[r2SCAN] Pd2WO4 [C2/c]: formation energy from the elements = -1.42 eV atom⁻¹
[r2SCAN + SOC] Ba2Sr2As2O [No. 139] (remark: The undoped crystal's own electrons and holes change the coefficient by 10 μV/K or more up to 10¹⁸ per cm³ at 900 K, and the second set's often at heavier doping and lower temperature too. Those values hang on the gap, and on giving electrons and holes the same relaxation time. r2SCAN usually makes a gap too narrow. HSE06 gives these bands a gap of 1.07 eV): Seebeck coefficient at zero doping and 600 K with 1/τ(E) ∝ DOS(E) = -345 μV K⁻¹, Seebeck coefficient at zero doping and 900 K with 1/τ(E) ∝ DOS(E) = -316 μV K⁻¹
[PET-MAD-S 1.6 (machine-learned potential)] Cd2Zn2Se3Te [No. 156]: bulk modulus = 49 GPa
[r2SCAN] Mg2Co5GaSi2 [No. 127]: cell volume per atom = 12.6 Å³/atom
[HISS] Ba2UNiO6 [No. 225]: magnetic moment = 0.20 μB/atom
[r2SCAN] Hf3Pt12Al [No. 123]: unscreened Drude plasma energy = 2.68 eV, minimum Drude plasma frequency over polarization directions = 2.47 eV, solar absorptivity of the opaque material = 45 %, visible light transmission (VLT) through a 10 nm film = 13 %, width of the hyperbolic frequency range = 0.00 eV, mean interband ε″ (800–2500 nm) = 19
[r2SCAN] CaCoRhSi2 [No. 119]: modulus of elasticity in shear = 85.0 GPa, Young modulus = 208 GPa, Poisson ratio (ν) = 0.22, mass per unit volume = 5.45 g/cm3, modulus of hydrostatic compression = 124 GPa, A^U = 0.20
[PBEsol] W5Ag [No. 65], biaxially strained by +1% in the (001) plane (remark: without LO-TO splitting): highest phonon wavenumber at q = 0 (without LO–TO splitting) = 203 cm-1
[PBEsol] YTl2GaI6 [No. 146], neutral H_i, 30-atom supercell: M_tot per cell = 1 μB, maximum local spin moment = 0.267 μB
[GW (G₀W₀@r2SCAN)] B2AsP [No. 122]: calculated band gap = 2.04 eV
[r2SCAN] Bi6O8S [No. 148]: C33 = 47.84 GPa, C44 = 15.51 GPa, Poisson's ratio (Hill) = 0.065, longitudinal sound velocity vl (polycrystalline) = 2.387 km s⁻¹, transverse acoustic velocity vT in polycrystalline form = 1.628 km s⁻¹, Debye temperature from elastic constants = 199.0 K
[r2SCAN+U] AgMgCo2F8 [No. 38]: distance to the convex hull = 43 meV atom⁻¹, mass per unit volume = 4.57 g/cm3
[r2SCAN] La2Rh3Au4 [Fmmm], dilute Cu solute (remark: it replaces Rh; with a chemical potential of -0.08 eV for the replaced atom): E_sol relative to the pure solute element = -0.18 eV
[r2SCAN+rVV10] Y7InSe5 [No. 63]: electronic DOS at the Fermi energy = 0.57 per eV per atom
[r2SCAN+rVV10] I4/mmm In(101) on Fd-3m MgCu2(111): ideal work of separation = 2.07 J/m², minimum interfacial distance = 2.54 angstrom, work function of the film minus that of the substrate = -0.493 eV
[r2SCAN with HSE06 band edges] CuBSe2 [No. 33], H_i: transition level ε(+/−) measured from the VBM = 0.46 eV, transition level ε(+/−) measured down from the CBM = 2.14 eV
[PBEsol] KLuO2 [No. 194], sheared by +6.75% between the [1-100] and [11-20] axes: min. optical phonon freq. at Γ (imag. as negative) = 40.09 cm-1
[r2SCAN] Ti4Ru3Zn [No. 47]: reflectivity at 450 nm = 57 %, reflectivity at 550 nm = 55 %, reflectivity at 633 nm = 57 %, reflectivity at 650 nm = 57 %
[r2SCAN] Rh6PtSn [No. 12]: magnetic moment = 0.14 μB/atom
[r2SCAN+rVV10] RbScIn2Br6 [R-3]: average Bader charge of Rb = 0.85 e, average Bader charge of Sc = 1.92 e, average Bader charge of In = 0.73 e, average Bader charge of Br = -0.71 e
[r2SCAN] WPd2Cu [No. 123]: Re(ε) at 633 nm = -0.89, ε2 at 633 nm = 27
[r2SCAN] Mg2Zr2Zn15 [No. 166]: nearest-neighbour spacing d(Zn–Zn) = 2.48 angstrom, NN Mg–Zn separation = 2.66 angstrom, NN Zr–Zn separation = 3.02 angstrom
[r2SCAN] Rh2O3(II)-type alumina, temp. 600 K: frequency ω at which the normalized cumulative κL of 100 nm grains reaches 50% = 197 cm-1, frequency ω at which the normalized cumulative κL of 100 nm grains reaches 90% = 481 cm-1
[r2SCAN] BaZn3ScGaO7 [No. 186]: NN Ga–O separation = 1.85 angstrom, NN Zn–O separation = 1.92 angstrom, NN Sc–O separation = 2.07 angstrom, NN Ba–O separation = 2.98 angstrom